{"compound": "V₂Ir₃", "space_group": "I4/mmm", "method": "hybrid DFT (HSE06)", "conventional cell volume (10 atoms) [Å³]": 139.8}
{"compound": "kotulskite (PdTe)", "space_group": "P6₃/mmc", "method": "DFT (PBEsol)", "conventional cell volume (4 atoms) [Å³]": 84.04}
{"compound": "BeHg₂Zn₂Se₅", "space_group": "R3m", "method": "DFT (r2SCAN)", "conventional cell volume (hexagonal axes) [Å³]": 724.5, "number of formula units Z": 3}
{"compound": "Cs₂Sn₂O₃", "space_group": "C2/c", "method": "r²SCAN+rVV10", "conventional cell volume [Å³]": 703.1, "number of formula units Z": 4}
{"compound": "Al₃TaO₇", "space_group": "C222₁", "method": "MACE-MPA-0 (machine-learned potential)", "conventional cell volume [Å³]": 457.4, "number of formula units Z": 4, "volume per atom [Å³]": 10.40}
{"compound": "xenotime-type ScAsO₄", "method": "hybrid DFT (HSE06)", "conventional cell volume (24 atoms) [Å³]": 276.5}
{"compound": "FeCoAs", "space_group": "P6̄2m", "method": "DFT (LDA)", "conventional cell volume [Å³]": 103.9, "number of atoms in the cell": 9}
{"compound": "B2 RhIn", "method": "DFT (PBEsol)", "conventional cell volume (Z = 1) [Å³]": 32.43}
{"compound": "Cs₂Pd₃S₄", "space_group": "Fmmm", "method": "r²SCAN+rVV10", "conventional cell volume (36 atoms) [Å³]": 932.8}
{"compound": "Rb₄PaO₅", "space_group": "I4", "method": "DFT (r2SCAN)", "conventional cell volume (Z = 2) [Å³]": 425.8, "volume per atom [Å³]": 21.29}
{"compound": "Ca₃BN₃", "space_group": "P4/mmm", "method": "DFT (PBEsol)", "conventional cell volume [Å³]": 99.92, "number of atoms in the cell": 7}
{"compound": "Fe₂Pd₂Ni₃", "space_group": "C2/m", "method": "PET-OMat-S (machine-learned potential)", "conventional cell volume [Å³]": 168.1, "number of formula units Z": 2}
{"compound": "Na₄AlSbO₆", "space_group": "C2", "method": "DFT (r2SCAN)", "conventional cell volume (Z = 2) [Å³]": 262.6, "volume per atom [Å³]": 10.94}
{"compound": "chalcopyrite CdSnSb₂", "method": "PET-MAD-S 1.6 (machine-learned potential)", "conventional cell volume [Å³]": 558.1, "number of atoms in the cell": 16}
{"compound": "Al₅B₈", "space_group": "I4/mmm", "method": "DFT (r2SCAN)", "conventional cell volume (Z = 2) [Å³]": 257.7}
{"compound": "L12 Pt₃In", "method": "SCAN", "conventional cell volume [Å³]": 62.97, "number of formula units Z": 1}